[r2SCAN+rVV10] orthorhombic F₆PbZr [Cmme]: volume of the unit cell = 442.5 Å³, number of formula units Z = 4, volume per atom = 13.83 Å³
[DFT (PBEsol)] orthorhombic GeV₃ [Cmcm]: volume of the unit cell = 209.4 Å³, number of formula units Z = 4
[HISS] tetragonal AgAuSb₂Sn₂ [P4̄m2]: volume of the unit cell = 157.2 Å³, number of atoms in the cell = 6, volume per atom = 26.20 Å³
[DFT (PBEsol)] In4ScAlN6 [P3m1]: volume of the unit cell = 172.9 Å³, number of formula units Z = 1
[hybrid DFT (HSE06)] tetragonal ordered Mg₀.₅Zn₀.₅Zr₂ [P4/mmm]: volume of the unit cell (6 atoms) = 132.0 Å³
[r2SCAN+D3(BJ)] orthorhombic C₂H₆O₂S [Cmcm] (remark: doubtful: two programs disagree under rVV10): volume of the unit cell = 395.8 Å³, number of formula units Z = 4
[DFT (PBE)] SnOS [P213] (remark: doubtful): volume of the unit cell (12 atoms) = 195.8 Å³
[DFT (LDA)] tetragonal CGe₂SnTi₂ [I4̄m2]: volume of the unit cell (12 atoms) = 240.1 Å³
[SevenNet-l3i5 (machine-learned potential)] trigonal Cd₂Se₂SnTe [P3m1]: volume of the unit cell (6 atoms) = 159.2 Å³, volume per atom = 26.53 Å³
[DFT (LDA)] monoclinic MoS₄W [Cm]: volume of the unit cell = 202.4 Å³, number of formula units Z = 2
[PET-OMAD-S (machine-learned potential)] rhombohedral PSiTl [R3m]: volume of the unit cell (hexagonal axes, 18 atoms) = 439.4 Å³
[MACE-MPA-0 (machine-learned potential)] tetragonal NiPdTi₄ [P4/mmm]: volume of the unit cell = 92.19 Å³, number of atoms in the cell = 6
[PET-OMAD-S (machine-learned potential)] Pt8GeSi3 [P2/m]: volume of the unit cell (12 atoms) = 186.7 Å³
[DFT (r2SCAN)] tetragonal Ag₂Li₂S₄Ti [I4̄2m]: volume of the unit cell = 379.3 Å³, number of atoms in the cell = 18
[DFT (PBEsol)] tetragonal MgNbPt₂ [P4/mmm]: volume of the unit cell (Z = 1) = 62.49 Å³, volume per atom = 15.62 Å³
[DFT (PBEsol)] hexagonal FeSi [P6/mmm]: volume of the unit cell (Z = 3) = 75.72 Å³